Task: estimate the r2SCAN+rVV10 result for GaMgLiF$_6$ (P4$_2$nm, #102).
Answer: volume of the conventional unit cell 186.5 Å³ and number of atoms in the cell 18

Task: estimate the r2SCAN result for TiTa2Al2 (P4/mbm).
Answer: conventional cell volume 167.6 Å³, number of atoms in the cell 10 and volume per atom 16.76 Å³

Task: estimate the r2SCAN result for In2PbMnCl6 (R-3).
Answer: cell volume V (hexagonal axes) 873.3 Å³, number of formula units Z 3 and volume per atom 29.11 Å³

Task: estimate the PET-OMAD-S+D3(BJ) (machine-learned potential) result for W$_2$InLiO$_8$ (P2, #3).
Answer: volume of the unit cell 136.2 Å³ and number of formula units Z 1

Q: What does AM05 give for TaWMo (P3m1)?
A: The conventional cell volume (Z = 1) is 48.14 Å³.

Q: What does HISS give for B$_5$N$_2$Sb$_2$As (Cm, #8)?
A: The cell volume is 228.2 Å³ and the number of atoms in the cell is 20.

Task: estimate the r2SCAN result for Re$_5$ZrSc$_2$ (R$\bar{3}$m, #166).
Answer: unit-cell volume (hexagonal axes, Z = 9) 1262 Å³

Task: estimate the r2SCAN result for Nb$_2$TaAsSb$_2$ (Imm2, #44).
Answer: unit cell volume (24 atoms) 481.7 Å³

Task: estimate the r2SCAN+rVV10 result for K$_2$SbAs$_3$Te$_2$ (P$\bar{1}$, #2).
Answer: conventional cell volume (16 atoms) 525.4 Å³

Task: estimate the r2SCAN+rVV10 result for Y$_2$NaI$_6$ (P312, #149).
Answer: unit cell volume (Z = 2) 700.2 Å³

Task: estimate the r2SCAN result for PdYGe (Imm2, #44).
Answer: volume of the unit cell (Z = 12) 700.2 Å³

Q: What does rVV10 give for C$_6$H$_8$B$_2$Te$_4$ (P$\bar{1}$, #2)?
A: The conventional cell volume is 322.7 Å³, the number of atoms in the cell is 20 and the volume per atom is 16.13 Å³.

Q: What does r2SCAN give for LaAu2Sn (P63/mmc)?
A: The unit cell volume is 193.3 Å³ and the number of atoms in the cell is 8.

Q: What does r2SCAN give for Ba6Au2Pb (Immm)?
A: The volume of the unit cell (36 atoms) is 1526 Å³.

Q: What does r2SCAN give for BaSrCu4O6 (C2/m)?
A: The conventional cell volume is 338.2 Å³ and the number of formula units Z is 2.

Q: What does vdW-DF-cx give for InNi$_2$CoSb (P3m1, #156)?
A: The unit cell volume is 76.36 Å³ and the number of formula units Z is 1.

Q: What does r2SCAN give for MoTa$_3$ (P4/nmm, #129)?
A: The unit cell volume is 138.7 Å³ and the number of formula units Z is 2.

Q: What does MACE-MPA-0 (machine-learned potential) give for Ti$_2$SnSrO$_6$ (P4/mmm, #123)?
A: The cell volume is 122.7 Å³ and the number of atoms in the cell is 10.

Task: estimate the r2SCAN result for Ag$_8$Ca$_{19}$N$_7$ (Fm$\bar{3}$m, #225).
Answer: cell volume 3033 Å³, number of atoms in the cell 136 and volume per atom 22.30 Å³

Q: What does PBE give for Sn$_2$GeSi (Pmm2, #25)?
A: The cell volume is 116.6 Å³, the number of formula units Z is 1 and the volume per atom is 29.15 Å³.

Q: What does PBEsol give for In$_4$HgPd (Imma, #74)?
A: The unit cell volume (48 atoms) is 1143 Å³.

Q: What does r2SCAN+rVV10 give for PdRu2Nb4Te12 (C2/m)?
A: The volume of the conventional unit cell (Z = 2) is 1001 Å³ and the volume per atom is 26.33 Å³.

Q: What does PBEsol give for ZrTiSi4 (C2/m)?
A: The conventional cell volume (24 atoms) is 364.3 Å³.

Task: estimate the r2SCAN result for CoMoVTi (F$\bar{4}$3m, #216).
Answer: volume of the unit cell 215.7 Å³, number of formula units Z 4 and volume per atom 13.48 Å³

Task: estimate the PET-OMat-S+D3(BJ) (machine-learned potential) result for SbI$_3$ (P6$_3$, #173).
Answer: cell volume V (8 atoms) 323.9 Å³

Task: estimate the rVV10 result for C$_4$H$_9$Cl$_2$F$_3$O$_3$PSSb (P2$_1$/c, #14).
Answer: unit cell volume (Z = 4) 1277 Å³ and volume per atom 13.30 Å³

Task: estimate the SevenNet-0+D3(BJ) (machine-learned potential) result for orthorhombic Ca$_2$Si.
Answer: conventional cell volume 315.3 Å³, number of atoms in the cell 12 and volume per atom 26.27 Å³

Q: What does PET-OMat-S+D3(BJ) (machine-learned potential) give for GeSi$_3$O$_8$ (Immm, #71)?
A: The conventional cell volume is 199.5 Å³ and the number of atoms in the cell is 24.

Q: What does r2SCAN+D3(BJ) give for Nb4Si3GeTe4 (I-42m)?
A: The cell volume V is 503.8 Å³ and the number of formula units Z is 2.

Task: estimate the LDA result for Nb$_4$Ti (I4/m, #87).
Answer: volume of the unit cell 169.7 Å³, number of atoms in the cell 10 and volume per atom 16.97 Å³

Q: What does r2SCAN give for MnK$_2$F$_6$ (P$\bar{3}$m1, #164)?
A: The volume of the conventional unit cell is 124.8 Å³ and the number of formula units Z is 1.

Task: estimate the HSE06 result for SnZr$_3$ (P6$_3$/mmc, #194).
Answer: cell volume (Z = 2) 177.3 Å³ and volume per atom 22.17 Å³